DFT results

| Formula | Symmetry | Functional | Result |
|---|---|---|---|
| Tl2BeBr4 | P21/m | r2SCAN+rVV10 | band gap pressure coefficient -114 meV/GPa; calculated bandgap volume deformation potential αV 2.09 eV; calculated hydrostatic deformation potential of the lowest direct gap (dE/d ln V) 1.96 eV; bulk modulus of elasticity 18.2 GPa |
| Sr2ScInTe5 | Cmc21 | r2SCAN+rVV10 | band gap pressure coefficient -12.2 meV/GPa; calculated bandgap volume deformation potential αV 0.43 eV; calculated hydrostatic deformation potential of the lowest direct gap (dE/d ln V) -1.06 eV; bulk modulus of elasticity 35.6 GPa |
| monoclinic copper cobalt oxide (CuCo11O16) | P2/m | r2SCAN+U | band gap pressure coefficient -1.5 meV/GPa; calculated bandgap volume deformation potential αV 0.32 eV; slope of ln(magnetic moment) vs. ln(volume) 1.19; bulk modulus of elasticity 216 GPa |